Computed values

LDA run on AgNCO (R3m) (remark: doubtful) finished: hole effective mass (harmonic mean over directions) = 1.126 m_0
PBE run on InGaSTe (Pm), +0.8% biaxial strain in the (001) plane (remark: doubtful) finished: hole effective mass (harmonic mean over directions) = 1.309 m_0